Simulation summary

Task: estimate the SevenNet-l3i5 (machine-learned potential) result for SbOCl (space group P4/nmm) (remark: doubtful: it relaxed to a cell whose proportions differ from the given one's by over 8%).
Answer: unit cell volume 118.7 Å³ and number of atoms in the cell 6

Task: estimate the SevenNet-l3i5 (machine-learned potential) result for Al1 Cu2 Pt1 (space group I-4m2).
Answer: unit cell volume (8 atoms) 107.2 Å³ and volume per atom 13.40 Å³

Q: What does PBEsol+D3(BJ) give for Se2 Si1 (space group I-42d) (remark: doubtful: it relaxed to a cell whose proportions differ from the given one's by over 8%)?
A: The unit cell volume (12 atoms) is 286.7 Å³ and the volume per atom is 23.89 Å³.

Task: estimate the r²SCAN+U+rVV10 result for Cu2 F2 O1 (space group C2/c).
Answer: unit cell volume 219.6 Å³, number of atoms in the cell 20 and volume per atom 10.98 Å³

Q: What does hybrid DFT (HSE06) give for cubic LiZnSb?
A: The unit cell volume is 257.8 Å³ and the number of atoms in the cell is 12.

Task: estimate the DFT (LDA) result for B3 C1 Co8 (space group P422).
Answer: unit cell volume (12 atoms) 97.38 Å³

Q: What does LAK give for Pb1 S1 Se1 Sn1 (space group P2/m)?
A: The unit cell volume is 230.7 Å³ and the number of atoms in the cell is 8.

Q: What does DFT (r2SCAN) give for Al1 Fe2 Rh2 (space group R-3m)?
A: The unit cell volume (hexagonal axes) is 197.4 Å³ and the number of atoms in the cell is 15.